r2SCAN+DMFT at 600 K, paramagnetic predicts that black dioptase (CuSiO3) [R-3] (double counting: following, bands: r2scan, kelvin: 600) has a paramagnet's largest lasting local moment along one axis by DMFT of 0.85 μB and a largest instantaneous local moment along one axis by DMFT of 0.93 μB.